First-principles data

Na2NiAlO4 in P2/m by r²SCAN+U => electron effective mass in a direction tilted 2 degrees from the a axis 1.1 mₑ, effective electron mass in the b direction 1.3 mₑ, electron effective mass along a direction 2° from the reciprocal axis c* 3.7 mₑ
Ba2HfO2S2 in I4/mmm by DFT (r2SCAN) => electron mass m* in the basal (ab) plane 0.92 mₑ, conduction-band effective mass along c 0.55 mₑ
La4Mn3TiO12 in P-1 by r²SCAN+U => effective mass of electrons at an angle of 8° to [110] 0.52 mₑ, electron effective mass along a direction 9° from the reciprocal axis c* 1.2 mₑ, effective mass of electrons at an angle of 8° to [1−10] 1.6 mₑ
KTlUCl6 in P-31c by r²SCAN+U => electron mass m* in the basal (ab) plane 47 mₑ, conduction-band effective mass along c 25 mₑ
β-boron suboxide by DFT (r2SCAN) => effective electron mass in the b direction 0.30 mₑ, conduction-band effective mass along c 0.38 mₑ, electron effective mass me* along the a direction 0.39 mₑ
Sn2SiS4 in P21/c by r²SCAN+rVV10 => CB effective mass me* at 20° from the a* direction 0.26 mₑ, effective electron mass in the b direction 0.56 mₑ, electron mass 20° off the c-axis 4.5 mₑ
FrCuCm2S4 in Cmcm by r²SCAN+rVV10 => electron effective mass me* along the a direction 0.37 mₑ, effective electron mass in the b direction 1.2 mₑ, conduction-band effective mass along c 2.1 mₑ
BeSb2F12 in P1 by r²SCAN+rVV10 => effective mass of electrons at an angle of 11° to [1−1−1] 0.82 mₑ, electron effective mass in a direction tilted 10 degrees from the a axis 0.93 mₑ, effective electron mass at 28° to the b* axis 0.96 mₑ
SrMg2(PO4)2 in P-3 by DFT (r2SCAN) => electron mass m* in the basal (ab) plane 0.51 mₑ, conduction-band effective mass along c 0.54 mₑ
Rb3PbCr2Br9 in Cm by r²SCAN+U+rVV10 => effective mass of electrons at an angle of 20° to [10−1] 0.59 mₑ, effective electron mass in the b direction 0.60 mₑ, me* along [101] 4.0 mₑ
Cs2As2O5 in P1 by DFT (r2SCAN) => electron effective mass in a direction tilted 20 degrees from the a axis 0.85 mₑ, effective mass of electrons at an angle of 16° to [1−10] 1.2 mₑ, effective mass of electrons at an angle of 15° to [01−1] 1.4 mₑ
CsV2AsO8 in P-3 by DFT (r2SCAN) => electron mass m* in the basal (ab) plane 2.6 mₑ, conduction-band effective mass along c 36 mₑ
CsTlCO3 in C2/m by DFT (r2SCAN) => effective electron mass in the b direction 0.55 mₑ, CB effective mass me* at 14° from the a* direction 1.6 mₑ, electron mass 14° off the c-axis 6.4 mₑ
Zr(HPO3)2 in P-3 by r²SCAN+rVV10 => electron mass m* in the basal (ab) plane 0.96 mₑ, conduction-band effective mass along c 4.0 mₑ
TlPuO4 in P21/c by DFT (r2SCAN) => electron effective mass along a direction 17° from the reciprocal axis c* 2.8 mₑ, effective electron mass in the b direction 4.1 mₑ, electron effective mass in a direction tilted 17 degrees from the a axis 16 mₑ
Ra2GdCu2CoO7 in Pmmm by r²SCAN+U => effective electron mass in the b direction 0.36 mₑ, electron effective mass me* along the a direction 1.0 mₑ, conduction-band effective mass along c 4.7 mₑ
CsCd4As3 in P4/mmm by r²SCAN+rVV10 => electron mass m* in the basal (ab) plane 0.15 mₑ, conduction-band effective mass along c 0.21 mₑ
TiVO4 in C2221 by r²SCAN+U => conduction-band effective mass along c 0.41 mₑ, electron effective mass me* along the a direction 0.46 mₑ, effective electron mass in the b direction 35 mₑ
Rb3La2CeO6 in C2/m by r²SCAN+U => conduction-band effective mass normal to the (001) plane 0.64 mₑ, electron effective mass me* along the a direction 0.74 mₑ, effective electron mass in the b direction 0.74 mₑ
CaCu2F11 in I4/mcm by DFT (r2SCAN) => electron mass m* in the basal (ab) plane 1.6 mₑ
LiTlO2 in I41/amd by DFT (r2SCAN) => electron mass m* in the basal (ab) plane 0.36 mₑ, conduction-band effective mass along c 0.30 mₑ
LiBa3OsO6 in R-3c by DFT (r2SCAN) => electron mass m* in the basal (ab) plane 6.2 mₑ, conduction-band effective mass along c 6.4 mₑ
RbBeRhSe3 in Cmcm by DFT (r2SCAN) => conduction-band effective mass along c 0.22 mₑ, electron effective mass me* along the a direction 21 mₑ
C6H12N6O10Zn in P-1 by r²SCAN+rVV10 => effective mass of electrons at an angle of 4° to [101] 8.3 mₑ, effective mass of electrons at an angle of 14° to [011] 42 mₑ